DFT results

formula  symmetry  system  functional  remark  result
ScTiCo₂  P4/mmm, #123  -  DFT-r2SCAN  -  energy of formation -0.38 eV/atom
Hf₄Si₃As₅  Pm, #6  (101) face  the study of adsorption in HSE06+D4 (starting from r²SCAN's structures)  on one of two sides that nearly tie  adsorption energy of H by HSE06+D4 -0.74 eV; adsorption energy of OH by HSE06+D4 -2.05 eV; adsorption energy of H less that of OH by HSE06+D4 1.31 eV